Computed values

With rVV10, we obtain for Hf3VS4Te4 in P3m1 a near-Fermi-level density of states (DOS, window half-width ≈ 0.4 eV) of 0.417 states/eV per atom, a spin polarization near EF of 35.41 % and a largest local magnetic moment (spin contribution) of 1.384 μB.
Calculations on GaBSb2 in R3m with rev-vdW-DF2 yield a near-Fermi-level density of states (DOS, window half-width ≈ 0.4 eV) of 0.100 states/eV per atom.
With AM05, we obtain for GaW3C2 in P6_3/mmc (at 12 GPa) a near-Fermi-level density of states (DOS, window half-width ≈ 0.4 eV) of 0.579 states/eV per atom.
With r²SCAN+D3(BJ)-ATM, we obtain for a neutral Cu-on-Ti antisite in Ti2Cu3Al3 in Pmmm (32-atom cell) a near-Fermi-level density of states (DOS, window half-width ≈ 0.4 eV) of 0.625 states/eV per atom.
With r²SCAN+SOC, we obtain for AlCo2Si2 in P-3m1 a near-Fermi-level density of states (DOS, window half-width ≈ 0.4 eV) of 0.336 states/eV per atom.
With r²SCAN+rVV10+SOC, we obtain for neutral Rh on the vanadium site (next to 8 V) in RhV8 in I4/mmm (27-atom cell) a near-Fermi-level density of states (DOS, window half-width ≈ 0.4 eV) of 0.955 states/eV per atom.
Calculations on Y8SbAs3Te4 in R-3m with PBEsol yield a near-Fermi-level density of states (DOS, window half-width ≈ 0.4 eV) of 0.365 states/eV per atom.
Calculations on La2PdAu3Ge4 in P-4m2 with PBEsol yield a near-Fermi-level density of states (DOS, window half-width ≈ 0.4 eV) of 0.439 states/eV per atom.
Calculations on Ti3WSSe7 in Pm with mTASK yield a near-Fermi-level density of states (DOS, window half-width ≈ 0.4 eV) of 0.247 states/eV per atom.
Calculations on Na substituting for La in La2Cu2O5 in Pbam (1 in 8) with HSE06 yield a near-Fermi-level density of states (DOS, window half-width ≈ 0.4 eV) of 0.141 states/eV per atom.
With HISS, we obtain for RhLaSiN in P4/nmm a near-Fermi-level density of states (DOS, window half-width ≈ 0.4 eV) of 0.248 states/eV per atom.
Calculations on Ti2Ba3S6 in I4/mmm with MS-B86bl yield a near-Fermi-level density of states (DOS, window half-width ≈ 0.4 eV) of 0.542 states/eV per atom, a spin polarization near EF of 40.72 % and a largest local magnetic moment (spin contribution) of 0.344 μB.
With r²SCAN, we obtain for the neutral As vacancy in La2AsSe in P4/mmm (32-atom cell) (remark: doubtful: the average over energy may be far from the value at the Fermi level itself, and can even change the other way) a near-Fermi-level density of states (DOS, window half-width ≈ 0.4 eV) of 0.481 states/eV per atom.
With r²SCAN+SOC, we obtain for Cu3Li in I4/mmm a near-Fermi-level density of states (DOS, window half-width ≈ 0.4 eV) of 0.276 states/eV per atom.
With HSE06, we obtain for In5N2PSbAs in Cm a near-Fermi-level density of states (DOS, window half-width ≈ 0.4 eV) of 0.058 states/eV per atom and a ΔE_mix vs. Imm2 In5N2PAs2 and Imm2 In5N2PSb2 of 2.134 meV per atom.
With r²SCAN, we obtain for VKCs2Cl6 in Fm-3m (remark: doubtful: the average over energy may be far from the value at the Fermi level itself, and can even change the other way) a near-Fermi-level density of states (DOS, window half-width ≈ 0.4 eV) of 0.416 states/eV per atom.
With r²SCAN, we obtain for the neutral C vacancy in GeSi6C in Pmm2 (32-atom cell) a near-Fermi-level density of states (DOS, window half-width ≈ 0.4 eV) of 0.155 states/eV per atom.
With r²SCAN+SOC, we obtain for ZrSc4 in C2/m a near-Fermi-level density of states (DOS, window half-width ≈ 0.4 eV) of 1.479 states/eV per atom.
With vdW-DF-cx, we obtain for Li incorporated on the Mg sublattice in BiPdMg2 in P4/mmm (1 in 16) a near-Fermi-level density of states (DOS, window half-width ≈ 0.4 eV) of 0.340 states/eV per atom.
Calculations on Ta3W13 in Amm2 (+2% uniaxial strain along [010]) with OFR2 yield a near-Fermi-level density of states (DOS, window half-width ≈ 0.4 eV) of 0.400 states/eV per atom.
With OFR2, we obtain for Pb incorporated on the Sb sublattice in RhLa6Sb2 in P31m (1 in 6) a near-Fermi-level density of states (DOS, window half-width ≈ 0.4 eV) of 1.199 states/eV per atom.
With HSE06, we obtain for PbSi5 in Fmm2 (-3% uniaxial strain along [100]) a near-Fermi-level density of states (DOS, window half-width ≈ 0.4 eV) of 0.096 states/eV per atom.
With LDA, we obtain for Ta5ZrB6 in C2/m a near-Fermi-level density of states (DOS, window half-width ≈ 0.4 eV) of 0.216 states/eV per atom.
With optPBE-vdW, we obtain for Ta incorporated on the Co sublattice in beta-GaCo (1 in 16) a near-Fermi-level density of states (DOS, window half-width ≈ 0.4 eV) of 0.642 states/eV per atom, a spin polarization near EF of 9.63 %, a M_tot per cell of 5.095 μB and a largest local magnetic moment (spin contribution) of 0.485 μB.
With PBEsol, we obtain for neutral Ta on the Rh site in RhTa3 in Pm-3n (32-atom cell) a near-Fermi-level density of states (DOS, window half-width ≈ 0.4 eV) of 0.680 states/eV per atom.
Calculations on Au2AgAl in P4/mmm with PBEsol yield a near-Fermi-level density of states (DOS, window half-width ≈ 0.4 eV) of 0.286 states/eV per atom.
With PBEsol, we obtain for the neutral Si vacancy (9-fold site) in MoZr3Si2 in Pmc2_1 (24-atom cell) a near-Fermi-level density of states (DOS, window half-width ≈ 0.4 eV) of 0.827 states/eV per atom.
With r²SCAN, we obtain for Sn8TlAlZn6Ba4 in I-42m (remark: doubtful) a near-Fermi-level density of states (DOS, window half-width ≈ 0.4 eV) of 0.241 states/eV per atom.
Calculations on Co3InC in Pm-3m with HSE06 (remark: doubtful: the cells may be in different spin or electronic states, so their differences needn't come from the stated change) yield a near-Fermi-level density of states (DOS, window half-width ≈ 0.4 eV) of 0.355 states/eV per atom and an ω_max(Γ) of the simulation cell of 709.0 cm-1.
With r²SCAN, we obtain for Fe6InGe in P4/mmm a near-Fermi-level density of states (DOS, window half-width ≈ 0.4 eV) of 0.532 states/eV per atom, a spin polarization near EF of -23.80 % and a largest local magnetic moment (spin contribution) of 2.728 μB.
Calculations on Fe2RuCaBa2O9 in P-3m1 with r²SCAN+SOC yield a near-Fermi-level density of states (DOS, window half-width ≈ 0.4 eV) of 0.190 states/eV per atom, a largest local magnetic moment (spin contribution) of 3.678 μB and a maximum absolute site-resolved orbital moment m_orb of 0.018 μB.
With PBEsol, we obtain for Ge6Si5C5 in Cm (at 2 GPa) a near-Fermi-level density of states (DOS, window half-width ≈ 0.4 eV) of 0.228 states/eV per atom.